First-principles data

formula; space group; functional; colour CIELAB (L*); colour CIELAB (a*); colour CIELAB (b*); colour CIELAB (C*)
SnTl2Te5; I4/mcm, #140; r2SCAN+rVV10; 73; -1; 0.00; 1